Measured properties

Researchers measured YbVO4 (ZrSiO4 type, I41/amd, 24 atoms per cell) and found that its unit cell volume is 307 Å³, or 12.79 Å³ per atom.